{"formula": "gadolinium(III) telluride (Gd₂Te₃)", "sg": "Pnma, no. 62", "xc": "r2SCAN+rVV10", "modulus of rigidity [GPa]": 30.0, "tensile modulus [GPa]": 76.3, "Poisson's ratio (μ)": 0.27, "ρ [g/cm³]": 7.53, "bulk modulus B [GPa]": 55.5, "elastic anisotropy index Aᵁ": 0.18, "measured": "density 7.7 g/cm³ (orthorhombic, 298 K)"}
{"formula": "AgRhSnS₄", "sg": "Imma, no. 74", "xc": "r2SCAN meta-GGA", "modulus of rigidity [GPa]": 34.3, "tensile modulus [GPa]": 90.9, "Poisson's ratio (μ)": 0.33, "ρ [g/cm³]": 5.35, "bulk modulus B [GPa]": 87.1, "elastic anisotropy index Aᵁ": 0.42}
{"formula": "Ti₃W₅Ru₂", "sg": "P4/mmm, no. 123", "xc": "r2SCAN meta-GGA", "modulus of rigidity [GPa]": 124, "tensile modulus [GPa]": 321}
{"formula": "Ta₄Pt₅Zn", "sg": "P4/mmm, no. 123", "xc": "r2SCAN meta-GGA", "modulus of rigidity [GPa]": 118, "tensile modulus [GPa]": 305, "Poisson's ratio (μ)": 0.29, "ρ [g/cm³]": 18.6, "bulk modulus B [GPa]": 247, "elastic anisotropy index Aᵁ": 0.79}